Calculated properties

crystal & space group & functional & index of refraction for a-polarized light (589 nm) & RI at 589 nm (along b) & refractive index for 589 nm light polarised parallel to the c-axis \\
\hline
KPtPaTe₃ & Cmcm & r²SCAN+rVV10 shifted to the HSE06 gap & 3.56 & 2.81 & 3.01 \\